kermesite (Sb2OS2) [P-1] / strained cells' stresses (r²SCAN+rVV10) / AMSET input longitudinal modulus 52 GPa
MoSi2Zr3 [Cmmm] / r²SCAN / lowest zone-centre optic mode frequency (negative when imaginary) 124.5 cm^-1
Ni3V2O8 [Cmce] / r²SCAN+U / vanadium electric field gradient (Vzz) -2.06 ×10²¹ V/m² / EFG asymmetry parameter η at the V site 0.66 / magnitude of CQ(V) 2.58 MHz / highest nuclear quadrupole resonance frequency of vanadium 0.528 MHz
monolayer W0.75Mo0.25Te2 stacked on monolayer MoSi2N4 / r²SCAN+rVV10 with HSE06 band edges / conduction band lineup (top layer measured from the bottom layer) 0.0453 eV
non-crystalline zirconium-oxygen (33.3 at.% Zr and 66.7 at.% O), interstitial N (N(i)), ⟨…⟩ over sites / HSE (remark: this method missed its lab check; a learned potential made the glass) / vertical charge transition level above the VBM, charge -2 to -1 0.73 eV / E_CBM − ε_vert(-2→-1) 4.46 eV / vertical charge transition level above the VBM, charge -2 to -3 4.03 eV / E_CBM − ε_vert(-2→-3) 1.18 eV / vertical charge transition level above the VBM, charge -3 to -2 1.34 eV / E_CBM − ε_vert(-3→-2) 3.84 eV
C3H6N7NaO2(11-2) surface [C2/c], outermost layer a half-occupied layer of Na2H6, subsurface CH2NO2 / r²SCAN+rVV10 / E_surf 0.28 J/m2
Au9Ti [C2/m] / r²SCAN / plasma energy 3.79 eV / √⟨v_F²⟩ 4.81 ×10⁵ m/s / electrical resistivity times electron MFP 17.9 ×10⁻¹⁶ Ω m² / smallest intraband plasma frequency 3.33 eV / largest intraband plasma frequency 4.14 eV / ρ0λ along the best axis 16.3 ×10⁻¹⁶ Ω m²
BiMg2O6Y [R3] / r²SCAN / pressure derivative of the band gap 17.1 meV/GPa / theoretical band gap volume deformation potential -2.23 eV / K 130 GPa
AgAlGe2O6 [C2/c] / r²SCAN / Ag RMS displacement per axis at 0 K 0.052 Å / Al RMS displacement per axis at 0 K 0.046 Å / Ge RMS displacement per axis at 0 K 0.037 Å / O RMS displacement per axis at 0 K 0.062 Å
RbRhTe2 [R3m] / GGA-PBEsol / ΘD (elastic) 206.6 K
10H-CSi [P3m1], -0.5% strain applied along the [0001] axis / r²SCAN / εs 9.9; vs lab value: unstrained CSi (phase not stated): static permittivity 9.7 (substrate material)
C14H28N2O12Zn [P-1] / HSE / theoretical Eg^dir 4.24 eV / theoretical band-gap energy (incl. SOC) 4.20 eV
cubic ScNiBi(110) with a chalcopyrite-type ZnSnSb2(110) overlayer / r²SCAN+rVV10 with HSE06 band edges / valence band lineup (film measured from the substrate) -0.44 eV / conduction band lineup (film measured from the substrate) -0.28 eV
ordered GeTe0.5Se0.5 [Pm], Se self-interstitial (Se(i)), at the allowed chemical potentials that minimize its formation energy / r²SCAN+rVV10 with HSE06 band edges (remark: further charges may be stable) / midgap formation energy 1.59 eV
ordered InAs0.25Sb0.75 [P3m1] / mBEEF / formation enthalpy -0.21 eV per atom
CdF8Li2Zr [I-4], at 300 kelvin / r²SCAN / third-order force as a percentage of the second-order force for classical thermal displacements 19 / four-phonon share of heat-carrying phonon scattering in per cent 9 / percent of lattice heat conduction due to interband phonon tunneling 18
VPd6Ag [Fm-3m], double counting: fixed, bands: pbesol, kelvin: 600 / PBEsol+DMFT at 600 K with a fixed double counting / relative DMFT spectral weight of the magnetic ions at the poorer gap edge (taken as 0 for no gap or a gap set by a wide band) 0.00 %
FInSe [C2/m] / r²SCAN with spin–orbit coupling / relaxation-time-normalized electrical conductivity of the undoped crystal along its most conductive axis at 900 K 0.0017 ×10¹⁸ per Ω m s / second-highest principal conductivity over scattering time at 900 K without doping 0.0012 ×10¹⁸ per Ω m s / relaxation-time-normalized conductivity at 900 K (undoped, third-highest principal value) 0.0010 ×10¹⁸ per Ω m s
As3Mg2PSi2 [C2], antisite As on the P sublattice (As(P)), at the allowed chemical potentials that minimize its formation energy / r²SCAN with HSE06 band edges / formation energy E_f of the defect with charge 0 for a Fermi level at the top of the valence band 0.01 eV
Cu4Nb3O12W [R-3] / r²SCAN / formation enthalpy -1.97 eV per atom
O2SeSmTb [P3m1] / r²SCAN / electron band mass 0.63 m_e
In2MgY [P4/mmm] / r²SCAN / indium electric field gradient (Vzz) 12.0 ×10²¹ V/m² / EFG asymmetry parameter η at the In site 0.84 / magnitude of CQ(In) 224 MHz / highest nuclear quadrupole resonance frequency of indium 35.1 MHz
Al4Au3La2Ni [P-4m2] / r²SCAN / imaginary dielectric function ε2 (interband only) at 0.5 eV 66 / imaginary dielectric function ε2 (interband only) at 0.75 eV 39 / imaginary dielectric function ε2 (interband only) at 1 eV 31 / imaginary dielectric function ε2 (interband only) at 1.25 eV 22 / imaginary dielectric function ε2 (interband only) at 1.5 eV 16 / imaginary dielectric function ε2 (interband only) at 2 eV 13
BiH2NpO6 [P-1] / r²SCAN / hull distance 75 meV atom⁻¹ / energy of cohesion 4.62 eV per atom / density 7.02 g cm⁻³ / formation enthalpy with spin-orbit coupling -1.766 eV per atom